Ca2MgBi2 in Cmc21, no. 36; r²SCAN+rVV10; conventional cell volume 618.8 Å³; number of atoms in the cell 20